Simulation summary

r²SCAN predicts that La8Co3Pt (space group P1) has a calculated E_g (with SOC) of 0.00 eV. r²SCAN predicts that NaTl₃Nb₄O₁₇P₂ (space group Ama2) has a formation energy per atom of -2.49 eV atom⁻¹. r²SCAN predicts that the (1 0 0) tin(IV) oxide surface (space group Pnma) (9.2 Å film) has an E_surf of 0.95 J m-2. r2SCAN+rVV10 with HSE06 band edges predicts that Pm-3n Mo3Ga(100) on Pnma GeS(001) (remark: this method failed a lab check: a barrier's change between two metals on one substrate) has an n-type barrier height of 1.13 eV and a p-type barrier height of 0.56 eV.